DFT results

SnNi₂MnN (P4/mmm, #123) / HSEsol (remark: another spin order may be lower) / magnetic moment per formula unit: 2.73 μB
KGe₃VO₉ (P6̄c2, #188) / PBE+U / magnetic moment per formula unit: 0.00 μB
Rb₂Fr₂OBr₂ (I4/mmm, #139) / r²SCAN / magnetic moment per formula unit: 0.00 μB
Pd₂LuGd (Fm3̄m, #225) / r²SCAN / magnetic moment per formula unit: 0.00 μB
Y2Ti2Si3 (C2/c) / r²SCAN / magnetic moment per formula unit: 1.74 μB
Co₂Ni₃Mo (P6̄m2, #187) / PBEsol+SOC (remark: another spin order may be lower) / magnetic moment per formula unit: 4.62 μB
CsK(ClO4)2 (R-3m) / r2SCAN+rVV10 / magnetic moment per formula unit: 0.00 μB
V₂LiNaCl₆ (R3, #146) / r²SCAN / magnetic moment per formula unit: 0.00 μB
Ti3CoAl3Si2 (P-62m) / r²SCAN / magnetic moment per formula unit: 2.40 μB
BiLiTe₂ (R3̄m, #166) / HSE06 / magnetic moment per formula unit: 0.00 μB
GeMnFe₃O₇ (P6₃, #173) / r²SCAN / magnetic moment per formula unit: 0.00 μB
Cr₃V₂Sr₅O₁₄ (P1, #1) / r²SCAN (remark: another spin order may be lower) / magnetic moment per formula unit: 1.99 μB
Al₂GaLi₃O₆ (Pna2₁, #33) / r²SCAN / magnetic moment per formula unit: 0.00 μB
MoNb₂Ti₃B₄ (Amm2, #38) / r²SCAN / magnetic moment per formula unit: 0.00 μB
TcNaCsBr₆ (P3̄1c, #163) / r2SCAN+rVV10 / magnetic moment per formula unit: 0.00 μB
In2WO3 (R-3) / r²SCAN / magnetic moment per formula unit: 0.00 μB
Zr2Ti3N6 (C2/m) / PBEsol / magnetic moment per formula unit: 0.00 μB
GaSr₆Si₂ (Immm, #71) / r²SCAN / magnetic moment per formula unit: 1.61 μB
silicon(IV) sulfide (SiS₂) (I4̄2d, #122) / HSE06 / magnetic moment per formula unit: 0.00 μB
NiSm₂As₂ (P6₃/mmc, #194) / r²SCAN (remark: 4f moments left out) / magnetic moment per formula unit: 0.00 μB
antimony mononitride (SbN) (P6₃mc, #186) / r²SCAN / magnetic moment per formula unit: 0.00 μB
AgCuNa₄As₂ (Pmma, #51) / r2SCAN+rVV10 / magnetic moment per formula unit: 0.00 μB
rhombohedral Sb2Te3 (R-3m) / r2SCAN+rVV10 / magnetic moment per formula unit: 0.00 μB
Sr6MgFe2WO14 (C2) / r2SCAN+U (remark: the magnetic order is undecided) / magnetic moment per formula unit: 8.00 μB